Simulation summary

InGaOx glass (In:Ga = 65:35) by r2SCAN+rVV10 (remark: a learned potential made the glass; this method failed its lab check; its conductivities tend to be low) → 100 K thermal conductivity by the Allen-Feldman (AF) method 0.447 W/(m·K), 150 K thermal conductivity by the Allen-Feldman (AF) method 0.584 W/(m·K), 200 K thermal conductivity by the Allen-Feldman (AF) method 0.677 W/(m·K), 250 K thermal conductivity by the Allen-Feldman (AF) method 0.741 W/(m·K), 400 K thermal conductivity by the Allen-Feldman (AF) method 0.839 W/(m·K), 500 K thermal conductivity by the Allen-Feldman (AF) method 0.868 W/(m·K)
ScFe6Ge4 (R-3m) by r2SCAN → one-dimensional rms displacement of Sc atoms at 298 K 0.077 Å, one-dimensional rms displacement of Fe atoms at 298 K 0.075 Å, one-dimensional rms displacement of Ge atoms at 298 K 0.075 Å
Ca1 Mo1 O3 (P21/c, no. 14) by r2SCAN+U → bulk modulus B 179 GPa
Zr3Cu8 (Pnma) by r2SCAN → average volume per atom 14.3 Å^3/atom